SevenNet-0 (machine-learned potential) run on FeMg₂ (No. 63) finished: average volume per atom = 17 Å^3/atom
r²SCAN+rVV10 run on Tl₂Mn₂SbSe₆ (No. 12) finished: magnitude of m_s(Mn) with SOC = 3.83 Bohr magnetons, magnitude of m_s(Se) with SOC = 0.14 Bohr magnetons, spin contribution to the total magnetic moment with SOC = 7.01 μB per formula unit
DFT-r2SCAN run on NbCuGa₂ (No. 123) finished: bulk modulus = 152 GPa
DFT-HSE06 run on orthorhombic Ba₂In₂O₅, Sn substituting for In (Sn_In), site 4a at 0 0 0.5 (remark: further charges may be stable) finished: transition level ε(+1/0) measured from the VBM = 2.17 eV, transition level ε(+1/0) measured down from the CBM = 0.02 eV
DFT-r2SCAN run on Ga₅PAs₄ (No. 119), -0.8% biaxial strain in the (001) plane finished: average volume per atom = 22 Å^3/atom
DFT-r2SCAN run on Mg₆PdAg₅ (No. 10) finished: enthalpy of formation = -0.3 eV per atom
MACE-MPA-0 (machine-learned potential) run on Ga₃AlNSb₃ (No. 8) finished: lowest zone-center optical phonon frequency (negative if imaginary) = -76.04 cm-1
r²SCAN+rVV10 run on Ba₄CrAs₄ (No. 137) finished: density-of-states mass of conduction electrons = 2.2 m_0, effective density of states at the conduction band edge at room temperature = 8e+19 cm⁻³, E(next same-spin CB) − E(lowest CB) = 0.00 eV, hole effective mass m_p* = 2.1 m_0, hole DOS mass m_dh = 3.0 m_0, effective density of states at the valence band edge at room temperature = 1.3e+20 cm⁻³
DFT-PBEsol run on Ta2TiSi2C5 (P3m1), at 15 GPa finished: average volume per atom = 11 Å^3/atom
DFT-r2SCAN run on Ba₂InO₃Br (No. 129) finished: bulk modulus B = 50 GPa
DFT-r2SCAN run on Sr₂CuIn₃ (No. 8) finished: CIELAB lightness L* = 81, CIELAB a* = -1, b* value = 6, C* (CIELAB color) = 6
DFT-r2SCAN run on Sr₃VN₃ (No. 63), at 300 K finished: κ_L = 4.1 W/mK, isotopically pure lattice thermal conductivity = 4.1 W/mK, lattice thermal conductivity κ_L for 100 nm grains = 2.4 W/mK, lattice contribution to the thermal diffusivity = 2.2 mm²/s, ρc_v = 1.87 MJ/(m³ K), anharmonic phonon linewidth as a percentage of phonon frequency (weighted by heat capacity) = 2.8